Calculated properties

[DFT-LDA] tetragonal PbGe (space group I-4m2): unit-cell volume (4 atoms) = 95.27 Å³, volume per atom = 23.82 Å³
[MACE-MPA-0 (machine-learned potential)] tetragonal Y2Pd5Ge2 (space group P4/mmm): unit-cell volume = 162.9 Å³, number of formula units Z = 1, volume per atom = 18.10 Å³
[HSE06 hybrid DFT] LuPt3B (space group P4mm): cell volume = 77.33 Å³, number of atoms in the cell = 5, volume per atom = 15.47 Å³
[MACE-MPA-0 (machine-learned potential)] orthorhombic IrAlO4 (space group Cmmm): unit-cell volume (12 atoms) = 121.9 Å³, volume per atom = 10.16 Å³